{"compound": "zinc-blende BeS", "space_group": "F-43m", "method": "r²SCAN", "surface energy of the lowest termination of (001) [J/m²]": 1.21}